We ran GGA-PBEsol on iron palladium selenide (FePd2Se2) [Ibam] and found that its volume of the conventional unit cell (20 atoms) is 306.8 Å³.

We ran MEAM (force field) on L12 Fe3Pt [Pm-3m] and found that its volume of the conventional unit cell (Z = 1) is 50.44 Å³ and its volume per atom is 12.61 Å³.

When ScBi3Se4Te2 [Cm] is calculated with PET-OMAD-S+D3(BJ) (machine-learned potential), the volume of the conventional unit cell (Z = 2) is 541.8 Å³ and the volume per atom is 27.09 Å³.

We ran GGA-PBEsol on iron palladium boride (Fe3PdB2) [Fmm2] and found that its volume of the conventional unit cell (Z = 4) is 228.5 Å³ and its volume per atom is 9.522 Å³.

When WTa6 [Fmmm] is calculated with GGA-PBEsol, the volume of the conventional unit cell (Z = 4) is 486.1 Å³.

We ran GGA-PBEsol on Cu6S3Se2Te [R3m] and found that its volume of the conventional unit cell (hexagonal axes, Z = 3) is 678.9 Å³ and its volume per atom is 18.86 Å³.

When chalcopyrite CuGaS2 is calculated with r2SCAN+rVV10, the volume of the conventional unit cell (16 atoms) is 293.9 Å³.

When cesium europium arsenide (Cs2EuAs5) [Cmc21] is calculated with PBE+U, the volume of the conventional unit cell is 1089 Å³ and the number of formula units Z is 4.

We ran r²SCAN on strontium silver zinc fluoride (SrAgZnF6) [C2/c] and found that its volume of the conventional unit cell is 552.2 Å³ and its number of atoms in the cell is 36.

We ran r²SCAN on Hf2Be17 intermetallic [R-3m] and found that its volume of the conventional unit cell (hexagonal axes, Z = 3) is 526.1 Å³.

We ran GGA-PBEsol on CaPbHfZrO6 [Cm] and found that its volume of the conventional unit cell is 266.7 Å³ and its number of atoms in the cell is 20.

When MnP2 [P6/mmm] is calculated with GGA-PBEsol (remark: not the ground state), the volume of the conventional unit cell (3 atoms) is 38.85 Å³ and the volume per atom is 12.95 Å³.

We ran LDA on Te2Se [P-3m1] and found that its volume of the conventional unit cell (Z = 1) is 81.14 Å³.

When HfPt2S2Se4 [C2/m] is calculated with HSE06+D3, the volume of the conventional unit cell (18 atoms) is 398.2 Å³.

When BaPbW2O8 [I-4m2] is calculated with r²SCAN, the volume of the conventional unit cell (Z = 2) is 439.7 Å³.

When MgGe30TcTe32 [Cm] is calculated with r2SCAN+rVV10, the volume of the conventional unit cell (128 atoms) is 3448 Å³.